Computed values

monoclinic Pt2GeAsS2 (space group P21) / r2SCAN meta-GGA / total magnetic moment: 0.00 μB per formula unit
orthorhombic VThN3 (space group Pnma) / DFT (PBE) / total spin moment per formula unit: 0.00 μB
monoclinic AuCrMg2 (space group P21/m) / r2SCAN meta-GGA / net magnetic moment: 0.00 μB per formula unit
monoclinic GePO2F5 (space group C2) / r2SCAN meta-GGA / total spin moment: 0.00 μB/formula unit
rhombohedral Mo4Sb2Te11 (space group R3) / optB86b-vdW / net moment per formula unit: 0.00 μB
cubic CoFe2Mo3C (space group Fd-3m) / DFT (PBE) / magnetic moment per formula unit: 0.00 μB
triclinic MoTe6O6F30 (space group P-1) / r2SCAN+rVV10 / net moment: 0.00 μB/formula unit
cubic Co2Mo (space group Fd-3m) / LAK (remark: another spin order may be lower) / magnetic moment: 4.37 μB per formula unit
W3Ni4Pd4 (space group Immm) / r2SCAN meta-GGA / net magnetic moment per f.u.: 0.00 μB
orthorhombic Re4PrSi2 (space group Cmmm) / r2SCAN meta-GGA (remark: 4f moments left out) / total spin moment: 0.00 μB per formula unit
monoclinic CoBa2B2O6 (space group C2/m) / HSE06 hybrid DFT (remark: not the ground state) / total spin moment per formula unit: 3.00 μB
monoclinic FeMgF6 (space group C2/c) / r2SCAN+U (remark: the magnetic order is undecided) / magnetic moment: 0.00 μB/formula unit
trigonal InScI6 (space group P-31m) / r2SCAN meta-GGA / magnetic moment per formula unit: 0.00 μB
hexagonal manganese diboride (space group P6/mmm) / PW91 (remark: not the ground state) / net moment per formula unit: 1.81 μB
orthorhombic CsSb2Br5Cl2 (space group Fmm2) / r2SCAN+rVV10 / net magnetic moment: 0.00 μB/formula unit
tetragonal PdNi6Ti (space group P4/mmm) / r2SCAN meta-GGA / magnetic moment: 1.96 μB per formula unit